DFT results

| Crystal | Symmetry | Theory | Result |
|---|---|---|---|
| Mg$_6$OsS$_6$O$_2$ | I4/mmm | TM | volume of the conventional unit cell 495.1 Å³; number of formula units Z 2 |
| NaAg$_2$SbCl$_6$ | R$\bar{3}$ | r2SCAN+rVV10 | volume of the conventional unit cell (hexagonal axes, Z = 3) 753.9 Å³; volume per atom 25.13 Å³ |
| HfNi$_2$Ru$_4$Zn | Amm2 | DFT-PBEsol | volume of the conventional unit cell 215.4 Å³; number of atoms in the cell 16 |
| Li$_2$MgF$_4$ | P4$_1$22 | DFT-r2SCAN | volume of the conventional unit cell 279.7 Å³; number of atoms in the cell 28 |
| orthorhombic Mn$_2$B | Fddd | DFT-r2SCAN | volume of the conventional unit cell (Z = 16) 439.7 Å³ |
| B$_4$As$_3$S$_4$ | P$\bar{3}$ | r2SCAN+rVV10 | volume of the conventional unit cell 767.8 Å³; number of atoms in the cell 44 |
| cubic perovskite SrCoO$_3$ | Pm$\bar{3}$m | PET-OMat-S (machine-learned potential) | volume of the conventional unit cell 57.60 Å³; number of formula units Z 1 |
| γ-TiAl | P4/mmm | DFT-r2SCAN | volume of the conventional unit cell (2 atoms) 32.11 Å³ |
| SrPdGa$_3$ | I4mm | DFT-r2SCAN | volume of the conventional unit cell (10 atoms) 204.4 Å³ |
| PbSbS$_2$Br | C2/m | DFT-r2SCAN | volume of the conventional unit cell (20 atoms) 581.0 Å³ |
| Co$_3$VN$_4$ | P$\bar{4}$3m | DFT-r2SCAN | volume of the conventional unit cell (8 atoms) 82.64 Å³ |
| BaAl$_2$O$_4$ | C2 | SevenNet-0 (machine-learned potential) | volume of the conventional unit cell (28 atoms) 431.8 Å³ |
| In$_2$CO | I$\bar{4}$2d | MACE-MPA-0 (machine-learned potential) | volume of the conventional unit cell (Z = 4) 264.4 Å³ |
| LaB$_4$C$_4$ | P$\bar{6}$m2 | optPBE-vdW | volume of the conventional unit cell 118.2 Å³; number of formula units Z 1 |
| LuWO$_4$ | P2/c | r2SCAN+U | volume of the conventional unit cell (12 atoms) 141.4 Å³; volume per atom 11.78 Å³ |
| Mg2SnPBr3 | P4/mmm | PET-OMAD-S (machine-learned potential) | volume of the conventional unit cell 174.2 Å³; number of formula units Z 1; volume per atom 24.89 Å³ |